{"compound": "Fe₆CuBa₇F₃₄", "space_group": "C2/m, no. 12", "method": "r2SCAN+U", "theoretical VBM–CBM gap [eV]": 3.19}
{"compound": "TiAlAuSe₄", "space_group": "I4̄, no. 82", "system": "on the lattice of AgAlTiSe4", "method": "HSE06", "theoretical VBM–CBM gap [eV]": 1.54}
{"compound": "LaSbTe3", "space_group": "Pnma", "method": "r2SCAN+rVV10", "theoretical VBM–CBM gap [eV]": 0.22}
{"compound": "LuRbSb₂O₇", "space_group": "Ima2, no. 46", "method": "r²SCAN", "density [g/cm^3]": 6.96, "crystal binding energy relative to isolated atoms [eV/atom]": 4.89}
{"compound": "strontium gallate", "space_group": "P2₁/c, no. 14", "method": "r²SCAN", "RMS atomic displacement (O, a axis, 298 K) [Å]": 0.113, "O rms displacement from equilibrium along b, ⟨u_b²⟩^(1/2), at 298 K [Å]": 0.097, "r.m.s. amplitude of thermal vibration of O along the c-axis at T = 298 K [Å]": 0.101}
{"compound": "Cu2PdZn4", "space_group": "I4/mmm", "method": "LDA", "enthalpy of formation [eV/atom]": -0.11}
{"compound": "barium zirconium borate", "space_group": "R3̄, no. 148", "method": "r²SCAN", "energy above hull (E_hull) [meV per atom]": 0.0, "crystal binding energy relative to isolated atoms [eV/atom]": 6.89, "density [g/cm^3]": 4.37}
{"compound": "Rb₂Sb₂Al₂O₇", "space_group": "P3̄m1, no. 164", "system": "N dopant on an O site (5-fold site), 1 in 14", "method": "HSE06", "unit cell dimension a [Å]": 5.712, "c lattice constant [Å]": 8.542, "average distance from the dopant site to its 2 nearest neighbors [Å]": 1.958, "lattice volume change on a per-atom basis [%]": 1.074}
{"compound": "A15 AuTa₃", "system": "-0.5% uniaxial strain along [001]", "method": "EAM (force field)", "softest optical mode frequency at q = 0 (negative if unstable) [1/cm]": 64.07}
{"compound": "sodium tetrasulfide", "space_group": "I4̄2d, no. 122", "system": "N dopant on a S site, site 16e at 0.12 0.65 0.65", "method": "r2SCAN with HSE06 band edges", "zero-phonon line for hole capture in charge state -1 [eV]": 1.98}
{"compound": "YGe", "space_group": "I4₁/amd, no. 141", "method": "r²SCAN", "ε2^inter(0.5 eV)": 44, "ε2^inter(0.75 eV)": 21, "ε2^inter(1 eV)": 20, "ε2^inter(1.25 eV)": 20, "ε2^inter(1.5 eV)": 15, "ε2^inter(2 eV)": 16}
{"compound": "GaRh₆Mg₅", "space_group": "Immm, no. 71", "method": "r²SCAN", "44 component of the elastic stiffness tensor in Voigt notation [GPa]": 83.4, "55 component of the elastic stiffness tensor in Voigt notation [GPa]": 60.4, "66 component of the elastic stiffness tensor in Voigt notation [GPa]": 81.8}